Within r²SCAN, Sn4OF6 [P212121] (remark: signs depend on the cell's orientation) is found to have a second-order nonlinear coefficient d14 of -0.45 pm/V.
Within r²SCAN, tungsten oxytetrachloride [I4] (remark: signs depend on the cell's orientation) is found to have a second-order nonlinear coefficient d33 of -7.18 pm/V and a second-order nonlinear coefficient d31 of -6.03 pm/V.
copper thiophosphate [I-42m] was studied in r²SCAN (remark: signs depend on the cell's orientation), where its second-order nonlinear coefficient d14 equals -22.7 pm/V.
BaP [P-62m] was studied in r²SCAN (remark: signs depend on the cell's orientation), where its second-order nonlinear coefficient d11 equals -0.71 pm/V.